First-principles data

[PBEsol+DMFT] YRuPbSi in P2_1/m: γ = 3.768 mJ/(mol K²)
[PBEsol+DMFT] V2Sn in I4/mmm, (110) surface, 4.6 Å film: γ = 31.32 mJ/(mol K²)
[PBEsol+DMFT] cubic perovskite BaMoO3 in Pm-3m, +3.6% biaxial strain in the (001) plane: γ = 10.720 mJ/(mol K²)
[PBEsol+DMFT] W2Mo2CrN5 in P3m1, at p = 15 GPa: γ = 22.96 mJ/(mol K²)
[PBEsol+DMFT] Fe2AlGaGe2 in P4mm: γ = 9.438 mJ/(mol K²)
[PBEsol+DMFT] CoGaGe in P4/nmm, (100) surface, 11.8 Å film: γ = 4.968 mJ/(mol K²)
[PBEsol+DMFT] Sc7Co2Se2 in Imm2, (010)-oriented surface, 6.9 Å slab: γ = 49.26 mJ/(mol K²)
[PBEsol+DMFT] VMoN in P4/nmm, (100)-oriented surface, 5.8 Å slab: γ = 8.034 mJ/(mol K²)